Simulation summary

| Compound | Space group | System | Theory | Remark | Formation energy with Fermi level in mid gap [eV] |
|---|---|---|---|---|---|
| cristobalite-type BPO4 | I-4 | O vacancy, in the growth that favours it most | r²SCAN with HSE06 band edges | further charges may be stable | 1.35 |
| SnHg2Rb2Te4 | C2/m, no. 12 | In-on-Sn substitution (In_Sn), under the most favorable growth conditions for the defect | r²SCAN+rVV10 with HSE06 band edges | further charges may be stable | 0.63 |
| MoNdO4Br | P-1, no. 2 | Mn-on-Mo substitution (Mn_Mo), 2i site, fractional coordinates 0.23, 0.82, 0.13, growth regime where this defect forms most readily | r²SCAN with HSE06 band edges | - | 3.42 |
| Sr3P6O6N8 | P-3, no. 147 | Mn-on-Sr substitution (Mn_Sr), Wyckoff position 2d (1/3, 2/3, 0.12), in equilibrium with the host's decomposition products | r²SCAN with HSE06 band edges | further charges may be stable | 2.90 |